Simulation summary

Within TASK, Mg2PtO4 in Cmmm is found to have an electron effective mass of 1.16 m_e.
Within r2SCAN+rVV10, triclinic C11H8N2OPbS in P-1, no. 2 is found to have an electron effective mass of 8.50 m_e.